Simulation summary

compound	space group	case	functional	result	experiment
BeHgSe$_{2}$	I-42d	-	r2SCAN+rVV10	G-modulus 29 GPa; tensile modulus 76 GPa	-
SrMg2CuAu4	R-3m	-	DFT (r2SCAN)	G-modulus 19.3 GPa; tensile modulus 52.8 GPa; Poisson coefficient 0.37; density 10.1 g/cc; B 66.7 GPa; universal anisotropy index A^U 2.4	-
Mo$_{5}$N$_{6}$	P6$_{3}$/mcm	nonmagnetic calculation	DFT (r2SCAN)	G-modulus 220 GPa; tensile modulus 538 GPa	-
CaMoO$_{3}$	P-1	-	r2SCAN+U	G-modulus 83.0 GPa; tensile modulus 215 GPa; Poisson coefficient 0.30; density 5.08 g/cc; B 176 GPa; universal anisotropy index A^U 0.41	CaMoO3 (perovskite type, Pnma): density = 5.171 g/cm³ (X-ray cell volume)
Sc2HfZn6	P6/mmm	-	DFT (r2SCAN)	G-modulus 66.8 GPa; tensile modulus 163 GPa; Poisson coefficient 0.22; density 7.23 g/cc; B 95.9 GPa; universal anisotropy index A^U 0.24	-
C$_{14}$H$_{18}$N$_{12}$NiO$_{8}$	P-1	-	r2SCAN+rVV10	G-modulus 7.0 GPa; tensile modulus 18.2 GPa; Poisson coefficient 0.31; density 1.78 g/cc; B 13.4 GPa; universal anisotropy index A^U 6.6	-
Nb$_{2}$Te	P4/nmm	-	r2SCAN+rVV10	G-modulus 36.0 GPa; tensile modulus 92.7 GPa; Poisson coefficient 0.29; density 8.03 g/cc; B 60.6 GPa; universal anisotropy index A^U 3.3	-
NSb$_{3}$Zr$_{5}$	P6$_{3}$/mcm	-	DFT (r2SCAN)	G-modulus 66 GPa; tensile modulus 169 GPa	-
CrMn$_{3}$N	Pmn2$_{1}$	-	DFT (r2SCAN)	G-modulus 73.1 GPa; tensile modulus 173 GPa; Poisson coefficient 0.18; density 6.18 g/cc; B 90.4 GPa; universal anisotropy index A^U 0.14	-
Cu$_{3}$SbTe$_{4}$	I-42m	-	r2SCAN+rVV10	G-modulus 21 GPa; tensile modulus 56 GPa	-
GeIrU	Pnma	-	DFT (r2SCAN)	G-modulus 54 GPa; tensile modulus 145 GPa	-
Ba$_{2}$HfSe$_{4}$	Cmce	-	r2SCAN+rVV10	G-modulus 21 GPa; tensile modulus 55 GPa	-
CuGa$_{2}$Ti$_{2}$	P4/mbm	-	DFT (r2SCAN)	G-modulus 85.3 GPa; tensile modulus 210 GPa; Poisson coefficient 0.23; density 6.50 g/cc; B 131 GPa; universal anisotropy index A^U 0.42	-
Sr5TaN4F2	Amm2	-	DFT (r2SCAN)	G-modulus 29.4 GPa; tensile modulus 77.1 GPa; Poisson coefficient 0.31; density 5.23 g/cc; B 66.9 GPa; universal anisotropy index A^U 0.55	-
YZrW4	F-43m	-	DFT (r2SCAN)	G-modulus 70.2 GPa; tensile modulus 188 GPa; Poisson coefficient 0.34; density 13.2 g/cc; B 197 GPa; universal anisotropy index A^U 0.11	-
Al$_{2}$Rh$_{5}$Si	Pbam	-	DFT (r2SCAN)	G-modulus 111 GPa; tensile modulus 288 GPa; Poisson coefficient 0.29; density 9.34 g/cc; B 232 GPa; universal anisotropy index A^U 0.07	-
LaLiZn$_{12}$	Fm-3c	-	DFT (r2SCAN)	G-modulus 60 GPa; tensile modulus 148 GPa	-
IrLaO$_{6}$Pd	P-31c	-	DFT (r2SCAN)	G-modulus 45.4 GPa; tensile modulus 124 GPa; Poisson coefficient 0.36; density 7.27 g/cc; B 142 GPa; universal anisotropy index A^U 0.83	-
Cr3Si-type NiV$_{3}$	-	-	DFT (r2SCAN)	G-modulus 105 GPa; tensile modulus 269 GPa	-
Ga$_{2}$SrZn$_{2}$	I4/mmm	-	DFT (r2SCAN)	G-modulus 40.9 GPa; tensile modulus 100 GPa; Poisson coefficient 0.22; density 5.91 g/cc; B 60.5 GPa; universal anisotropy index A^U 0.27	-
BaO$_{2}$Pb$_{2}$Te	P2$_{1}$/m	-	r2SCAN+rVV10	G-modulus 15.8 GPa; tensile modulus 40.6 GPa; Poisson coefficient 0.28; density 7.51 g/cc; B 28.2 GPa; universal anisotropy index A^U 2.6	-
GeIn$_{4}$S$_{4}$	Pa-3	-	DFT (r2SCAN)	G-modulus 19 GPa; tensile modulus 49 GPa	-
Al$_{2}$Pt$_{3}$Y	P6$_{3}$/mmc	-	DFT (r2SCAN)	G-modulus 71.7 GPa; tensile modulus 186 GPa; Poisson coefficient 0.30; density 11.8 g/cc; B 150 GPa; universal anisotropy index A^U 0.08	-
F$_{6}$OYb$_{4}$	P4$_{2}$/nmc	-	DFT (r2SCAN)	G-modulus 41 GPa; tensile modulus 106 GPa	-